First-principles data

Formula & Space group & Theory & Formation energy [eV per atom] \\
\hline
PtNi₂Si₄ & Pnma, no. 62 & r²SCAN & -0.33 \\
Fe2CoNi & P2/m & r²SCAN & -0.12 \\
PtGeAs & Pbca & r²SCAN & -0.47 \\
B2O2S & P-1 & r2SCAN+rVV10 & -1.85 \\